Calculations on Ca2MgO3 in Immm (at 1.5 GPa) with r²SCAN yield a maximum first-shell O–neighbour separation r_max of 2.405 Å and a volume change of -1.145 %.

With r2SCAN+rVV10, we obtain for MoO3 in Cmcm (+2% uniaxial strain along [100]) a maximum first-shell O–neighbour separation r_max of 1.934 Å and an average Poisson strain of -0.269 %.